Simulation summary

1. Ni$_{7}$Li$_{5}$O$_{12}$ [No. 5]: r2SCAN meta-GGA volume of the unit cell 402.7 Å³, number of formula units Z 2
2. Al$_{2}$AuCo$_{2}$IrMn$_{2}$ [No. 115]: DFT (PBEsol) volume of the conventional unit cell (Z = 1) 104.0 Å³
3. AgSr$_{2}$F$_{7}$ [No. 15]: r2SCAN meta-GGA volume of the conventional unit cell (Z = 8) 1158 Å³, volume per atom 14.48 Å³
4. Pd4Ag2ZnCd [P4/mmm]: PET-MAD-S 1.6 (machine-learned potential) conventional cell volume 126.8 Å³, number of formula units Z 1
5. 1T-NbS$_{2}$: PBE+D3(BJ) cell volume V (Z = 1) 54.89 Å³
6. Nb$_{2}$Mg$_{2}$Se$_{7}$ [No. 12]: HSE06 hybrid DFT unit cell volume (22 atoms) 628.3 Å³, volume per atom 28.56 Å³
7. W$_{6}$VTa$_{3}$ [No. 11]: r2SCAN meta-GGA unit-cell volume 323.0 Å³, number of atoms in the cell 20, volume per atom 16.15 Å³
8. NiK$_{2}$F$_{5}$ [No. 12]: PBE+U volume of the unit cell 489.6 Å³, number of atoms in the cell 32
9. Al$_{6}$PAs$_{2}$Sb$_{3}$ [No. 156]: r2SCAN+D4 unit-cell volume 304.5 Å³, number of atoms in the cell 12, volume per atom 25.38 Å³
10. MgCd3S4 [R-3m]: r2SCAN meta-GGA cell volume (hexagonal axes) 472.2 Å³, number of atoms in the cell 24, volume per atom 19.67 Å³
11. ScBaLiP$_{2}$ [No. 119]: DFT (PBEsol) cell volume (10 atoms) 226.6 Å³
12. fcc Kr [No. 225]: r2SCAN+D3(BJ) conventional cell volume 185.3 Å³, number of atoms in the cell 4